First-principles data

| Crystal | Symmetry | Method | Result |
|---|---|---|---|
| BiCu₅Y₂ | R3̄m | r2SCAN | unit cell volume (hexagonal axes, Z = 30) 4572 Å³; volume per atom 19.05 Å³ |
| FeZnCa₂Si₄O₁₂ | C2 | r2SCAN+U | cell volume (Z = 2) 448.4 Å³; volume per atom 11.21 Å³ |
| In₆B | C2/m | r2SCAN | unit-cell volume 3346 Å³; number of formula units Z 20 |
| In2AsSb | P-4m2 | MACE-MPA-0 (machine-learned potential) | unit-cell volume 131.8 Å³; number of atoms in the cell 4 |
| Fe₂CrV₃ | Cmmm | r2SCAN | unit cell volume (24 atoms) 306.5 Å³; volume per atom 12.77 Å³ |
| MgHgSeTe | P4/mmm | PBE | unit cell volume 103.3 Å³; number of formula units Z 1; volume per atom 25.82 Å³ |
| VMoP | P6̄2m | r2SCAN | cell volume V 118.4 Å³; number of formula units Z 3 |
| Pb2HfTiO6 | P4mm | r2SCAN | cell volume V (10 atoms) 133.6 Å³; volume per atom 13.36 Å³ |
| CN₂S₂Cl₂ | Pbca | rev-vdW-DF2 | unit cell volume 1068 Å³; number of formula units Z 8; volume per atom 19.08 Å³ |
| SnGe₂O₆ | C2/c | r2SCAN | volume of the unit cell (Z = 4) 479.5 Å³ |
| aluminum antimonate | P3₂21 | SevenNet-l3i5 (machine-learned potential) | conventional cell volume 289.8 Å³; number of formula units Z 3 |
| L12 Au₃Pd | - | HSE06 | unit cell volume 67.08 Å³; number of formula units Z 1 |
| AlScPAs | P3m1 | r2SCAN | unit cell volume (Z = 2) 195.5 Å³; volume per atom 24.43 Å³ |
| AlHgY₂ | P4/mmm | PBEsol | unit cell volume (Z = 1) 94.93 Å³; volume per atom 23.73 Å³ |
| Mo₂WTaP₄ | Pmm2 | PBE | unit cell volume 119.3 Å³; number of formula units Z 1 |
| Sn₂ZrPb₃O₉ | Pmm2 | r2SCAN | cell volume V (Z = 1) 210.4 Å³; volume per atom 14.03 Å³ |